Cs2SeF2Cl4 (I4/mmm, tetragonal) was studied in PET-MAD-S 1.6 (machine-learned potential), where its unit-cell volume (Z = 2) equals 515.9 Å³ and its volume per atom equals 28.66 Å³.
Within DFT-PBEsol, AgCu2MnSe4 (P1, triclinic) is found to have a volume of the unit cell (Z = 2) of 336.5 Å³ and a volume per atom of 21.03 Å³.
ZnSb2O6 (C2/m, monoclinic) was studied in PET-OMat-S (machine-learned potential), where its cell volume V (Z = 2) equals 229.8 Å³.
Within SevenNet-l3i5 (machine-learned potential), CsSnTe2 (I4/mcm, tetragonal) is found to have a unit cell volume of 670.0 Å³ and a number of atoms in the cell of 16.
Within r2SCAN+rVV10, K4Zn3Sb3 (R3m) is found to have a volume of the conventional unit cell (hexagonal axes, 30 atoms) of 1047 Å³.
Sb2TaOsO8 (I-4, tetragonal) was studied in SevenNet-l3i5 (machine-learned potential), where its unit cell volume (Z = 2) equals 318.8 Å³.
InAlO3 (Cmc21, orthorhombic) was studied in r2SCAN+D3(BJ), where its unit-cell volume equals 241.6 Å³ and its number of atoms in the cell equals 20.
Ag5Sn (P-62m, hexagonal) was studied in HSEsol, where its cell volume V (6 atoms) equals 106.2 Å³.
Within DFT-PBEsol, Zr8AlIn3 (Imm2, orthorhombic) is found to have a conventional cell volume of 509.0 Å³ and a number of formula units Z of 2.
Within DFT-r2SCAN, Ta4FeSi3 (I4/mcm, tetragonal) is found to have a unit cell volume of 477.8 Å³ and a number of atoms in the cell of 32.
Within DFT-r2SCAN, Nb2O3F3 (F-43m, cubic) is found to have a volume of the unit cell (64 atoms) of 1240 Å³.
Within r2SCAN+rVV10, KSiO(OH)3 (R3, rhombohedral) is found to have a unit cell volume (hexagonal axes) of 306.7 Å³, a number of formula units Z of 3 and a volume per atom of 11.36 Å³.
Within r2SCAN+rVV10, TlO(CH4N2)(CH4PO3N2)(CH5PO3N2)2(OH)2 (P1, triclinic) is found to have a unit cell volume of 429.1 Å³, a number of formula units Z of 1 and a volume per atom of 8.940 Å³.
Au9InSb2 (P-3m1, trigonal) was studied in DFT-PBEsol, where its unit-cell volume equals 223.4 Å³, its number of formula units Z equals 1 and its volume per atom equals 18.61 Å³.
half-Heusler TiPdGe was studied in rev-vdW-DF2, where its cell volume V (Z = 4) equals 211.1 Å³.
Within DFT-PBEsol, Cs2KLuCl6 (Fm-3m, cubic) is found to have a volume of the unit cell of 1328 Å³, a number of formula units Z of 4 and a volume per atom of 33.19 Å³.